Simulation summary

- Ag5Si2S7 [Cc]: r2SCAN meta-GGA energy above the hull (EAH) 20 meV/atom, cohesion energy 3.57 eV atom⁻¹, density of states at the Fermi level 0.71 per eV per atom, γ_bare 23.5 mJ/(mol K²), D_calc 4.54 g/cm³
- CaNiGa [P4/nmm, #129]: r2SCAN meta-GGA energy above the hull (EAH) 26 meV/atom, cohesion energy 3.64 eV atom⁻¹, density of states at the Fermi level 0.72 per eV per atom, γ_bare 5.10 mJ/(mol K²), D_calc 4.70 g/cm³
- ZrTiSi₄ [C2/m, #12]: PBEsol+DMFT linear specific heat coefficient γ 9.486 mJ/(mol K²)
- La₂Si₃O₉ [P6₃/m, #176]: r2SCAN, harmonic, at constant volume molar heat capacity at constant volume at 298 K (harmonic, r²SCAN) 237 J/(mol K)
- Ti₃PtZn₂ [P4mm, #99]: r2SCAN meta-GGA energy above the hull (EAH) 84 meV/atom, cohesion energy 4.25 eV atom⁻¹, density of states at the Fermi level 0.54 per eV per atom, γ_bare 7.68 mJ/(mol K²), D_calc 8.35 g/cm³, DFT+SOC formation energy -0.461 eV atom⁻¹
- ScCo₂In [Pmma, #51]: r2SCAN meta-GGA energy above the hull (EAH) 4 meV/atom, cohesion energy 4.25 eV atom⁻¹, density of states at the Fermi level 0.54 per eV per atom, γ_bare 5.12 mJ/(mol K²), D_calc 6.96 g/cm³
- Pt₇SnSi₂ [I4/mmm, #139]: r2SCAN meta-GGA energy above the hull (EAH) 5 meV/atom, cohesion energy 5.86 eV atom⁻¹, density of states at the Fermi level 0.33 per eV per atom, γ_bare 7.7 mJ/(mol K²), D_calc 16.21 g/cm³, DFT+SOC formation energy -0.582 eV atom⁻¹
- K₂NiCrSe₄ [Fddd, #70]: r2SCAN+rVV10 energy above the hull (EAH) 99 meV/atom, cohesion energy 3.51 eV atom⁻¹, density of states at the Fermi level 0.39 per eV per atom, γ_bare 7.36 mJ/(mol K²), D_calc 4.06 g/cm³